First-principles data

* MoCuSi2 (C2/m): DFT (r2SCAN) unit cell volume 1862 Å³, number of atoms in the cell 144
* Ta2Al4C5 (R-3m): DFT (r2SCAN) unit-cell volume (hexagonal axes, Z = 3) 369.9 Å³
* orthorhombic ReRh2 (Cmcm): r2SCAN+rVV10 unit cell volume 165.1 Å³, number of formula units Z 4
* orthorhombic Ca3Zn4As4 (Immm): DFT (PBEsol) unit-cell volume (Z = 2) 438.5 Å³
* monoclinic Be2SnGeBi2As2 (C2): DFT (r2SCAN) unit cell volume 401.2 Å³, number of formula units Z 2
* orthorhombic ThNH (Pnma): r2SCANh cell volume V 179.4 Å³, number of atoms in the cell 12
* tetragonal Zr6PdZn (I4/mmm): DFT (r2SCAN) unit-cell volume (16 atoms) 334.4 Å³
* orthorhombic In3N2As (Imm2): MACE-MPA-0 (machine-learned potential) unit cell volume 233.9 Å³, number of formula units Z 2
* LiHSe (R-3): DFT (PBE) unit cell volume (hexagonal axes, Z = 18) 1252 Å³, volume per atom 23.19 Å³
* orthorhombic Sc5CoRh2 (Pbam): DFT (r2SCAN) unit cell volume 288.5 Å³, number of atoms in the cell 16, volume per atom 18.03 Å³
* rhombohedral AuSbO2 (R-3m): hybrid DFT (HSE06) conventional cell volume (hexagonal axes, Z = 3) 206.3 Å³
* monoclinic Rb2PbCd2Se4 (C2/m): r2SCAN+rVV10 conventional cell volume (18 atoms) 552.5 Å³, volume per atom 30.69 Å³
* Ti3VSi2Ge2 (Pmmm): DFT (PBE) cell volume V (8 atoms) 120.5 Å³
* tetragonal Rh3CuGa4 (I4/mmm): DFT (PBEsol) volume of the unit cell 215.5 Å³, number of atoms in the cell 16
* tetragonal HfVO4 (P-4m2): MACE-MPA-0+D3(BJ) (machine-learned potential) unit-cell volume 61.71 Å³, number of atoms in the cell 6, volume per atom 10.29 Å³
* rhombohedral Ga4AlSb2As3 (R3m): PET-OMat-S (machine-learned potential) unit cell volume (hexagonal axes) 790.6 Å³, number of formula units Z 3, volume per atom 26.35 Å³
* monoclinic VNi5 (C2/m): DFT (r2SCAN) unit-cell volume (12 atoms) 128.3 Å³, volume per atom 10.69 Å³
* LaB4 (P4/mbm): DFT (PBEsol) cell volume V 219.2 Å³, number of atoms in the cell 20
* tetragonal NaBi (P4/mmm): PET-MAD-S 1.6 (machine-learned potential) unit cell volume (2 atoms) 56.64 Å³
* SnSi (Pmma): BLYP cell volume V 118.3 Å³, number of formula units Z 2
* monoclinic Co3Ti2Br12 (Cm): r2SCAN+U+rVV10 volume of the conventional unit cell (34 atoms) 904.4 Å³
* orthorhombic ZnSb: DFT (PBEsol) cell volume (Z = 8) 380.1 Å³, volume per atom 23.76 Å³
* Cu3Au-type Pt3In: PET-OMAD-S (machine-learned potential) volume of the unit cell 63.59 Å³, number of atoms in the cell 4, volume per atom 15.90 Å³
* trigonal InAl3N2As2 (P3m1): SCAN unit cell volume 138.6 Å³, number of formula units Z 1, volume per atom 17.32 Å³